According to r2SCAN, Al2ZnMgSb2Te2 in #31 has a modulus of elasticity in shear of 24 GPa and an elastic modulus of 62 GPa.